DFT (r2SCAN) run on KFe2S3 (Cmcm, orthorhombic) finished: magnetic moment = 0.00 μB per formula unit
DFT (r2SCAN) run on NaBeBO3 (P-1, triclinic) finished: total spin moment per formula unit = 0.00 μB
DFT-PBEsol run on Rh5Mn (P4/mmm, tetragonal) finished: magnetic moment = 0.00 μB per formula unit
r2SCAN+U run on NiCoO3 (P-1) finished: total spin moment = 0.00 μB/formula unit